r2SCAN+rVV10 run on amorphous Al34Ti13Te53 oxide (remark: a learned potential made the glass) finished: constant-volume specific heat (harmonic approximation, 100 K) = 0.195 J/g·K, constant-volume specific heat (harmonic approximation, 150 K) = 0.286 J/g·K, constant-volume specific heat (harmonic approximation, 200 K) = 0.360 J/g·K, constant-volume specific heat (harmonic approximation, 250 K) = 0.416 J/g·K, constant-volume specific heat (harmonic approximation, 300 K) = 0.459 J/g·K, constant-volume specific heat (harmonic approximation, 400 K) = 0.516 J/g·K
r2SCAN+rVV10 run on amorphous Nb2O5/La2O3-doped TiO2 (14.7 mol% Nb2O5 and 8 mol% La2O3) (remark: a learned potential made the glass) finished: constant-volume specific heat (harmonic approximation, 500 K) = 0.652 J/g·K, constant-volume specific heat (harmonic approximation, 600 K) = 0.675 J/g·K
r2SCAN+rVV10 run on a-Hf0.52Sc0.48O1.09N0.45 (remark: a learned potential made the glass) finished: constant-volume specific heat (harmonic approximation, 500 K) = 0.409 J/g·K, constant-volume specific heat (harmonic approximation, 600 K) = 0.423 J/g·K
r2SCAN+rVV10 run on a-SiO2-Al2O3 (25.8 mol% Al2O3, balance SiO2) (remark: a learned potential made the glass) finished: constant-volume specific heat (harmonic approximation, 100 K) = 0.261 J/g·K, constant-volume specific heat (harmonic approximation, 150 K) = 0.419 J/g·K, constant-volume specific heat (harmonic approximation, 200 K) = 0.552 J/g·K, constant-volume specific heat (harmonic approximation, 250 K) = 0.664 J/g·K, constant-volume specific heat (harmonic approximation, 300 K) = 0.756 J/g·K, constant-volume specific heat (harmonic approximation, 400 K) = 0.895 J/g·K